When triclinic C11H8BrN3O (P-1, #2) is calculated with r2SCAN+SOC, the r2SCAN band gap with spin-orbit coupling is 2.34 eV.
We ran r2SCAN+SOC on monoclinic potassium dichloroargentate (P21/c, #14) and found that its r2SCAN band gap with spin-orbit coupling is 2.70 eV.
When trigonal LiAgPdF6 (P-31c, #163) is calculated with r2SCAN+SOC, the r2SCAN band gap with spin-orbit coupling is 1.10 eV.
We ran r2SCAN+SOC on trigonal CsHgAsCl6 (P312, #149) and found that its r2SCAN band gap with spin-orbit coupling is 3.12 eV.
When monoclinic RbAcW2O8 (C2/m, #12) is calculated with r2SCAN+SOC, the r2SCAN band gap with spin-orbit coupling is 4.11 eV.
When monoclinic C16H14N2O (P21/m, #11) is calculated with r2SCAN+SOC, the r2SCAN band gap with spin-orbit coupling is 1.66 eV.
When trigonal CsMo3I3Cl4 (P-31c, #163) is calculated with r2SCAN+SOC, the r2SCAN band gap with spin-orbit coupling is 2.64 eV.
We ran r2SCAN+SOC on orthorhombic CuScOSe (P2221, #17) and found that its r2SCAN band gap with spin-orbit coupling is 1.30 eV.